formula; space group; functional; result
Pd₈Si₂Te; C2/m; r2SCAN meta-GGA; "hull distance 16 meV/atom; cohesive energy (E_coh) 4.56 eV per atom; DOS at the Fermi level 0.33 per eV per atom; bare electronic specific heat coefficient γ 8.6 mJ/(mol K²); density ρ 10.09 g/cm^3; formation energy per atom including spin-orbit coupling -0.513 eV per atom"
Mo2FeNi; P4/mmm; r2SCAN meta-GGA; "hull distance 197 meV/atom; cohesive energy (E_coh) 5.00 eV per atom; DOS at the Fermi level 0.71 per eV per atom; bare electronic specific heat coefficient γ 6.72 mJ/(mol K²); density ρ 9.62 g/cm^3"
Ba₂Pd₂Zn; Immm; r2SCAN meta-GGA; "hull distance 41 meV/atom; cohesive energy (E_coh) 3.27 eV per atom; DOS at the Fermi level 0.69 per eV per atom; bare electronic specific heat coefficient γ 8.15 mJ/(mol K²); density ρ 6.88 g/cm^3"
Ir2HfAl; P4/mmm; r2SCAN meta-GGA; "hull distance 52 meV/atom; cohesive energy (E_coh) 7.07 eV per atom; DOS at the Fermi level 0.24 per eV per atom; bare electronic specific heat coefficient γ 2.28 mJ/(mol K²); density ρ 15.75 g/cm^3; formation energy per atom including spin-orbit coupling -1.000 eV per atom"
CoZn; P4/mmm; r2SCAN meta-GGA; "hull distance 71 meV/atom; cohesive energy (E_coh) 3.09 eV per atom; DOS at the Fermi level 0.59 per eV per atom; bare electronic specific heat coefficient γ 2.76 mJ/(mol K²); density ρ 8.56 g/cm^3"
YMg₃Rh₈; R3m; r2SCAN meta-GGA; "hull distance 40 meV/atom; cohesive energy (E_coh) 4.80 eV per atom; DOS at the Fermi level 0.77 per eV per atom; bare electronic specific heat coefficient γ 21.7 mJ/(mol K²); density ρ 8.37 g/cm^3"
SnCN₂; P6₃/mmc; r2SCAN meta-GGA; "hull distance 277 meV/atom; cohesive energy (E_coh) 4.84 eV per atom; DOS at the Fermi level 0.02 per eV per atom; bare electronic specific heat coefficient γ 0.24 mJ/(mol K²); density ρ 4.01 g/cm^3; formation energy per atom including spin-orbit coupling 0.277 eV per atom"
Ra₂YbAg₅S₆; C2/m; r2SCAN meta-GGA; "hull distance 0.0 meV/atom; cohesive energy (E_coh) 3.79 eV per atom; DOS at the Fermi level 0.42 per eV per atom; bare electronic specific heat coefficient γ 14.0 mJ/(mol K²); density ρ 6.74 g/cm^3; formation energy per atom including spin-orbit coupling -1.145 eV per atom"
SmNiC2; Amm2; r2SCAN meta-GGA; "hull distance 0.0 meV/atom; DOS at the Fermi level 0.34 per eV per atom; bare electronic specific heat coefficient γ 3.20 mJ/(mol K²); density ρ 7.59 g/cm^3"
ZrTa2Nb6; C2/m; r2SCAN meta-GGA; "hull distance 40 meV/atom; cohesive energy (E_coh) 6.65 eV per atom; DOS at the Fermi level 1.36 per eV per atom; bare electronic specific heat coefficient γ 28.71 mJ/(mol K²); density ρ 10.07 g/cm^3; formation energy per atom including spin-orbit coupling 0.035 eV per atom"
BaZn2Ga3; P6/mmm; r2SCAN meta-GGA; "hull distance 124 meV/atom; cohesive energy (E_coh) 2.54 eV per atom; DOS at the Fermi level 0.36 per eV per atom; bare electronic specific heat coefficient γ 5.04 mJ/(mol K²); density ρ 6.40 g/cm^3"
LaMg2SnN; P4/mmm; r2SCAN meta-GGA; "hull distance 96 meV/atom; cohesive energy (E_coh) 3.85 eV per atom; DOS at the Fermi level 0.07 per eV per atom; bare electronic specific heat coefficient γ 0.80 mJ/(mol K²); density ρ 5.13 g/cm^3; formation energy per atom including spin-orbit coupling -0.769 eV per atom"
Ni₅Ir₂Ga; Fmmm; r2SCAN meta-GGA; "hull distance 63 meV/atom; cohesive energy (E_coh) 5.13 eV per atom; DOS at the Fermi level 1.03 per eV per atom; bare electronic specific heat coefficient γ 19.52 mJ/(mol K²); density ρ 12.94 g/cm^3; formation energy per atom including spin-orbit coupling -0.095 eV per atom"
Cs₃Na₂AgF₉; P3̄m1; r2SCAN meta-GGA; "hull distance 21 meV/atom; cohesive energy (E_coh) 3.37 eV per atom; DOS at the Fermi level 0.59 per eV per atom; bare electronic specific heat coefficient γ 21.0 mJ/(mol K²); density ρ 4.51 g/cm^3"
MgPtCu₄; F4̄3m; r2SCAN meta-GGA; "hull distance 96 meV/atom; cohesive energy (E_coh) 4.04 eV per atom; DOS at the Fermi level 0.35 per eV per atom; bare electronic specific heat coefficient γ 4.98 mJ/(mol K²); density ρ 10.03 g/cm^3; formation energy per atom including spin-orbit coupling -0.197 eV per atom"
Nb2Te3; C2/m; r²SCAN+rVV10; "hull distance 19 meV/atom; cohesive energy (E_coh) 4.75 eV per atom; DOS at the Fermi level 0.41 per eV per atom; bare electronic specific heat coefficient γ 4.75 mJ/(mol K²); density ρ 7.62 g/cm^3; formation energy per atom including spin-orbit coupling -0.533 eV per atom"